Computed values

Q: What does r²SCAN with HSE06 band edges give for Cl on O's site in 2H-YCuO2 [P63/mmc]?
A: The ZPL (h⁺ capture at q = 0) is 2.54 eV, the Franck–Condon relaxation energy on hole trapping by the 0 charge state is 0.78 eV, the avg. phonon energy (h⁺ capture at q = 0) is 49 meV, the classical energy barrier for hole capture by multiphonon emission at charge 0 is 0.99 eV, the emission peak energy for radiative hole capture in charge state 0 is 1.76 eV and the emission bandwidth at 300 K for hole capture by a center of charge 0 is 0.54 eV.

Q: What does r²SCAN+rVV10 give for trigonal NbSe4Te2W2 [P3m1, #156]?
A: The DOS(E_F) (with SOC) is 0.22 per eV per atom.